First-principles data

Ca2Cl8MnSr in P2/m by r²SCAN+U+rVV10 => net magnetic moment μ 0.42 μB per atom
CNb6S2 in P21/c by r²SCAN => interband imaginary permittivity ε″ at 0.5 eV 105, interband imaginary permittivity ε″ at 0.75 eV 73, interband imaginary permittivity ε″ at 1 eV 51, interband imaginary permittivity ε″ at 1.25 eV 41, interband imaginary permittivity ε″ at 1.5 eV 33, interband imaginary permittivity ε″ at 2 eV 25
HfN2Ti in R-3m by r²SCAN => phonon energy ħω below which 50% of the resistivity ρ(77 K) arises 18 meV
Cu3Hf4Ir2 in P-3m1 by r²SCAN => perceptual lightness L* 78, CIELAB a* 2, color parameter b* 7, CIELAB chroma C* 7
CaY3Zn2 in P4/mmm by r²SCAN => Ca 3d projected DOS at the Fermi level (states/eV per Ca atom) 0.69, Y 4d projected DOS at the Fermi level (states/eV per Y atom) 1.28, Zn 3d projected DOS at the Fermi level (states/eV per Zn atom) 0.021
marcasite-type cobalt diarsenide, electrons by r²SCAN with spin–orbit coupling (remark: The undoped crystal's own electrons and holes change the coefficient by 10 μV/K or more up to 10²¹ per cm³ at 300 K, up to 10²¹ at 600 K and up to 10²¹ at 900 K, and the second set's often at heavier doping and lower temperature too. Those values hang on the overlap, and on giving electrons and holes the same relaxation time. r2SCAN can close a real gap. HSE06 gives these bands no gap) => thermoelectric power at 900 K and a carrier density of 1e+18 cm⁻³ -23 μV/K, thermoelectric power at 900 K and a carrier density of 1e+19 cm⁻³ -23 μV/K, thermoelectric power at 900 K and a carrier density of 1e+20 cm⁻³ -22 μV/K, thermoelectric power at 900 K and a carrier density of 1e+21 cm⁻³ -21 μV/K
Na6OTe2 in Fm-3m by MACE-MPA-0 (machine-learned potential) (remark: without LO-TO splitting) => highest optical phonon frequency at Γ 421 cm-1
Bi2SSe2 in R3m by r²SCAN+rVV10 => root-mean-square displacement of bismuth along the c axis at 298 K 0.136 Å, square root of the mean-square displacement (MSD) of Bi along an axis normal to c at 298 K 0.101 Å, root-mean-square displacement of selenium along the c axis at 298 K 0.122 Å, square root of the mean-square displacement (MSD) of Se along an axis normal to c at 298 K 0.097 Å, root-mean-square displacement of sulfur along the c axis at 298 K 0.129 Å, square root of the mean-square displacement (MSD) of S along an axis normal to c at 298 K 0.101 Å
B3O6Sb in C2, electrons by HSE06 with spin–orbit coupling => thermoelectric power at room temperature and a carrier density of 1e+18 cm⁻³ -485 μV/K, thermoelectric power at room temperature and a carrier density of 1e+19 cm⁻³ -290 μV/K, thermoelectric power at room temperature and a carrier density of 1e+20 cm⁻³ -118 μV/K, thermoelectric power at room temperature and a carrier density of 1e+21 cm⁻³ -30 μV/K
HfIrZn in Cmcm by r²SCAN => incompressibility 181 GPa
paraelectric antimony sulphoiodide by r²SCAN+rVV10 => Sb 5s orbital occupancy per atom 1.9, DOS-weighted average of E − E_VBM over occupied Sb 5s states -7.91 eV, Sb 5p orbital occupancy per atom 2.4, S 3p orbital occupancy per atom 4.5, DOS-weighted average of E − E_VBM over occupied S 3p states -2.56 eV, I 5p orbital occupancy per atom 5.3
Ba2N2Se in C2/c by r²SCAN+rVV10 => Ba 5p orbital occupancy per atom 6.0, DOS-weighted average of E − E_VBM over occupied Ba 5p states -13.36 eV, N 2p orbital occupancy per atom 3.6, DOS-weighted average of E − E_VBM over occupied N 2p states -5.29 eV, Se 4p orbital occupancy per atom 5.3, DOS-weighted average of E − E_VBM over occupied Se 4p states -2.24 eV
Mg3Au4Zn in P4/mmm by r²SCAN => average atomic basin volume of magnesium from Bader analysis 5.6 Å³, average atomic basin volume of gold from Bader analysis 26.8 Å³, average atomic basin volume of zinc from Bader analysis 12.0 Å³
AlNbRu2 in Fm-3m by GGA-PBEsol (remark: doubtful) => intrinsic resistivity at 300 K 27.8 μΩ cm
ScY2P in R-3m by MACE-MPA-0 (machine-learned potential) => enthalpy of formation -0.64 eV per atom
Ag2Pd4Pt3 in C2/m by r²SCAN => magnitude of the spin contribution to the palladium magnetic moment in the presence of SOC 0.00 Bohr magnetons, total m_s (with SOC) 0.00 μB per formula unit